{"formula": "ordered MgS0.25Se0.25Te0.5", "sg": "P3m1, No. 156", "xc": "PET-OMAD-S (machine-learned potential)", "remark": "without LO-TO splitting", "maximum zone-center phonon frequency (no LO-TO splitting) [cm⁻¹]": 355}